- TaSBr (F-43m, #216): hybrid DFT (HSE06) theoretical smallest direct gap 1.21 eV
- Cs2LiInSb2 (Ibam, #72): r²SCAN+rVV10 theoretical smallest direct gap 0.86 eV, theoretical E_g^SOC 0.61 eV
- Sr2ScTaO6 (C2/m): hybrid DFT (HSE06) theoretical smallest direct gap 5.09 eV, theoretical E_g^SOC 4.97 eV, theoretical minimum direct band gap with spin-orbit coupling 5.05 eV
- Ca3Mn5Cl16 (Cm, #8): r²SCAN+U+rVV10 theoretical smallest direct gap 4.41 eV
- C14H19NO3 (P21, #4): hybrid DFT (HSE06) theoretical smallest direct gap 5.62 eV, theoretical E_g^SOC 5.60 eV
- Ba3Fe2WO9 (P63mc, #186): hybrid DFT (HSE06) theoretical smallest direct gap 3.63 eV
- Hg2SiS4 (I-42m, #121): hybrid DFT (HSE06) theoretical smallest direct gap 2.39 eV, theoretical E_g^SOC 2.23 eV, theoretical minimum direct band gap with spin-orbit coupling 2.37 eV
- CuHg2AlS4 (I-4, #82): hybrid DFT (HSE06) theoretical smallest direct gap 1.38 eV
- Mg11Mn2O13 (Immm): hybrid DFT (HSE06) theoretical smallest direct gap 4.31 eV
- CsInAl2I8 (R-3, #148): r²SCAN+rVV10 theoretical smallest direct gap 3.37 eV, theoretical E_g^SOC 3.13 eV
- Mn2HfWO8 (Cmmm): hybrid DFT (HSE06) theoretical smallest direct gap 2.68 eV, theoretical E_g^SOC 2.67 eV
- PbOs2O6 (P4/mmm, #123): hybrid DFT (HSE06) theoretical smallest direct gap 2.02 eV, mass per unit volume 9.87 g/cm³, energy above the convex hull of competing phases 107 meV/atom
- NaUI4Cl2 (C2): hybrid DFT (HSE06) theoretical smallest direct gap 1.94 eV
- Ra3Ir2H12 (P-3m1, #164): hybrid DFT (HSE06) theoretical smallest direct gap 4.39 eV, theoretical E_g^SOC 4.05 eV, theoretical minimum direct band gap with spin-orbit coupling 4.05 eV
- Rb2V4O9 (P42/m): hybrid DFT (HSE06) theoretical smallest direct gap 3.80 eV
- Sr2PO3N (Pnma): hybrid DFT (HSE06) theoretical smallest direct gap 5.27 eV, theoretical E_g^SOC 5.25 eV
- tungstia (Pbcm, #57): hybrid DFT (HSE06) theoretical smallest direct gap 2.58 eV, theoretical E_g^SOC 2.48 eV, theoretical minimum direct band gap with spin-orbit coupling 2.48 eV; vs measured: WO3 (P21/c): smallest direct gap = 3.5 eV (direct optical gap, photoelectrochemical); WO3 (γ, monoclinic I): band gap = 2.6 eV (298 K)
- RaFeBr4 (I4122): hybrid DFT (HSE06) theoretical smallest direct gap 3.61 eV, theoretical E_g^SOC 3.52 eV
- NaAgPb2Br6 (R3): hybrid DFT (HSE06) theoretical smallest direct gap 3.93 eV, theoretical E_g^SOC 2.82 eV, theoretical minimum direct band gap with spin-orbit coupling 2.84 eV
- TiHTeI (R3m, #160): hybrid DFT (HSE06) theoretical smallest direct gap 2.00 eV, theoretical E_g^SOC 1.32 eV, theoretical minimum direct band gap with spin-orbit coupling 1.75 eV
- RbSnBrCl2 (P21/m, #11): hybrid DFT (HSE06) theoretical smallest direct gap 3.61 eV, theoretical E_g^SOC 3.48 eV, theoretical minimum direct band gap with spin-orbit coupling 3.54 eV
- Rb3MgCd2F9 (P-3m1): hybrid DFT (HSE06) theoretical smallest direct gap 6.48 eV, theoretical E_g^SOC 6.39 eV
- HfVO3 (R3c, #161): hybrid DFT (HSE06) theoretical smallest direct gap 3.51 eV, mass per unit volume 7.89 g/cm³, energy above the convex hull of competing phases 34 meV/atom
- CdI2-type hafnium(IV) sulfide: HSE06+D3 theoretical smallest direct gap 2.66 eV, mass per unit volume 6.32 g/cm³, energy above the convex hull of competing phases -80 meV/atom; vs measured: density = 6.03 g/cm³ (hexagonal, theoretical density)